DFT results

formula, space group, case, theory, remark, result, experiment
B2 PdAl, -, (001)-plane biaxial strain: +1.6%, PBEsol, "doubtful: the k-mesh, or the interpolation on it, may be too coarse", energy relative to the unstrained structure 1.782 meV per atom; mean biaxial stress (tension positive) 1.890 GPa, -
orthorhombic La3TcO7, Cmcm, -, r²SCAN, -, average net Bader charge per La atom 2.15 e; average net Bader charge per Tc atom 2.32 e; average net Bader charge per O atom -1.26 e, -
tetragonal AgCuAl2Te4(110) surface, I-4, "AgAlTe2-terminated, with CuAlTe beneath, from the bulk band edges", HSE06, -, surface IP 5.55 eV, -
lonsdaleite (carbon), -, -, r²SCAN, -, computed bandgap 3.57 eV, "C (diamond, Fd-3m): band gap 5.45 eV (298 K)"
Sr2MnWO6, P21/c, -, r2SCAN+U, -, per cent change in a-axis length for a unit-cell volume change of 1 per cent 0.29; percent change in lattice parameter b per 1% change in volume 0.39; relative change in cell parameter c (%) for a relative volume change of 1% 0.31, -
C4H12Br4CuN2, C2/c, at 12 GPa, MS0, -, maximum local spin moment 0.504 μB, -
tetragonal LaIn(AsO4)2, I-4, temperature: 600 K, r²SCAN, -, percentage ratio of third-order to harmonic forces under classical thermal sampling 20; Γ_4ph as a percentage of Γ_total for heat-carrying phonons 22; wave-like tunneling share of κL in percent 44, -
Li2BaBi2, I4/mmm, -, r²SCAN, -, elastic shear modulus 21 GPa; E 51 GPa, -
tetragonal Y2MgAu4Zn3, P-4m2, -, r²SCAN, -, average net Bader charge per Y atom 1.82 e; average net Bader charge per Mg atom 1.55 e; average net Bader charge per Au atom -1.34 e; average net Bader charge per Zn atom 0.06 e, -
BN, -, "Al migration by the interstitial mechanism, hexagonal, charge +3", r²SCAN, this method missed its lab check, barrier height for (0 0 1) in-plane migration 0.66 eV, -
"fcc Cu(110) on a tetragonal Sr4P2O(001) substrate, coincidence cell 4", -, -, r2SCAN+rVV10, -, shortest distance across the interface 2.54 angstrom; potential step due to the interface dipole 2.60 eV, -
rhombohedral Ba24Nb15TeO64, R3m, -, r²SCAN, -, density ρ 5.34 g/cm^3; energy above the lowest-energy combination of other phases 44 meV per atom; cohesive energy of the solid 6.26 eV per atom, -
triclinic Cu4Au3Zn2, P-1, -, r²SCAN, -, per-atom electron population of the occupied Cu(3d) states 9.8; occupied Cu 3d band center relative to the Fermi level -2.77 eV; per-atom electron population of the occupied Au(5d) states 9.8; occupied Au 5d band center relative to the Fermi level -5.13 eV; per-atom electron population of the occupied Zn(3d) states 10; occupied Zn 3d band center relative to the Fermi level -7.78 eV, -
CuAu-ordered Ga2AsP, -, Ce_Ga center, r2SCAN with HSE06 band edges, -, "zero-phonon line energy E_ZPL for capture of an electron by the defect with charge +1 1.59 eV; dFC (electron capture, initial charge state +1) 0.19 eV; mean phonon energy of the q → q − 1 electron-capture transition with q = +1 20 meV; lower bound on the HR factor for electron capture at charge +1 9.7; classical barrier for electron capture by multiphonon emission at a center of charge +1 2.49 eV; free-to-bound emission peak (radiative electron capture, initial q = +1) 1.39 eV", -
rhombohedral InCrF6, R-3, -, HSE06, -, computed minimum direct energy gap 5.18 eV, -
tetragonal Bi2RuO7, P4mm, -, r2SCAN+rVV10, -, formation energy from the elements -0.90 eV per atom, -